DFT results

Calculations on zinc aluminate spinel with PBE0 yield a polycrystalline shear modulus G of 111 GPa, an isotropic Young's modulus of 283 GPa, an isotropic Poisson's ratio of 0.278, a single-crystal elastic constant C11 of 305 GPa, a single-crystal elastic constant C12 of 165 GPa and a single-crystal elastic constant C13 of 165 GPa. In experiments on it, the shear modulus is 95.1 GPa (gahnite, Voigt-Reuss-Hill average, Brillouin scattering), the Young's modulus is 230 GPa (ceramic), the C11 is 295 GPa (spinel, single crystal, 298 K, Brillouin scattering) and the C12 is 163 GPa (spinel, single crystal, 298 K, Brillouin scattering).
With r2SCAN, we obtain for tetragonal Mo5Si3 [I4/mcm] (at 600 K) (remark: metallic, and in good metals electrons carry most of the heat; by r2SCAN, their part is 17 W/(m K) at 300 K; the lattice part leaves out scattering by electrons, so may be too high) a lattice component of thermal conductivity (κl) of 7.6 W/m-K, an isotope-pure lattice thermal conductivity (LTC) of 8.0 W/m-K, a κ_lat (grain size 100 nm) of 5.5 W/m-K, a thermal diffusivity due to phonons of 2.7 mm²/s, a ρc_v of 2.82 MJ/(m³ K) and a heat-capacity-weighted mean anharmonic linewidth relative to frequency (%) of 1.3.
Calculations on ZrCu₂Te₃ [C2/m] with PBEsol yield a mean atomic volume of 24.0 A^3/atom.
With HSE06, we obtain for VAlInF₆(11-20) [P312] (terminated by F over F, from the bulk band edges) a surface electron affinity (EA) of 1.82 eV.